| crystal | symmetry | theory | phonon-limited resistivity at 300 K [μΩ cm] |
|---|---|---|---|
| Co13La | Fm-3c | DFT (PBEsol) | 18.0 |
| YPd2Al | R-3m | r2SCAN meta-GGA | 12.5 |